We ran PBE+D3(BJ) on Hg2AsI in R3m and found that its unit cell volume (hexagonal axes) is 407.8 Å³, its number of formula units Z is 3 and its volume per atom is 33.98 Å³.
When Si2CGe in R3m, rhombohedral is calculated with PBE, the unit cell volume (hexagonal axes) is 186.0 Å³ and the number of atoms in the cell is 12.